Calculations on alpha-Cu3V2O8 in P-1 with Boltzmann equation in the hybrid HSE06 (remark: without scattering by spins) yield a κL,max/κL,min at 300 K (HSE06, BTE) of 5.26, a HSE06 Boltzmann-transport lattice thermal conductivity κl along the poorest-conducting direction at 300 K of 2.10 W m⁻¹ K⁻¹ and a directionally averaged HSE06 κL at 300 K of 6.57 W m⁻¹ K⁻¹.